First-principles data

DD-RSH-CAM run on BeO4Zn3 (Pmn2_1), Al at the Zn position, 4b (0.25, 0.33, 0.5) finished: transition level ε(+1/0) measured from the VBM = 5.02 eV, transition level ε(+1/0) measured down from the CBM = 0.06 eV
HSE06 run on bismite (bismuth(III) oxide), C at the O position, 4e site (0.28, 0.2, 0.21) (remark: further charges may be stable) finished: transition level ε(+4/+3) measured from the VBM = 1.28 eV, transition level ε(+4/+3) measured down from the CBM = 2.09 eV, transition level ε(+3/+2) measured from the VBM = 1.54 eV, transition level ε(+3/+2) measured down from the CBM = 1.83 eV, transition level ε(+2/-2) measured from the VBM = 1.88 eV, transition level ε(+2/-2) measured down from the CBM = 1.49 eV
r²SCAN with HSE06 band edges run on In2O5Ra2 (Ima2), vanadium at the In position, 4b (0.25, 0.56, 0.02) (remark: further charges may be stable) finished: transition level ε(+2/+1) measured from the VBM = 1.56 eV
r²SCAN with HSE06 band edges run on Al5Bi3O12 (Ia-3d), O-site vacancy (remark: further charges may be stable) finished: transition level ε(+2/0) measured from the VBM = 2.49 eV, transition level ε(+2/0) measured down from the CBM = 1.87 eV, transition level ε(0/-2) measured from the VBM = 3.34 eV, transition level ε(0/-2) measured down from the CBM = 1.02 eV